First-principles data

When BaBr2 (Pnma) is measured, the refractive index is 1.793 (at 589 nm) and the refractive index is 1.75 (single value). With r2SCAN, we obtain for hexagonal BaBr2 an ordinary refractive index of 1.882 and a refractive index n_c (E ∥ c) of 1.857.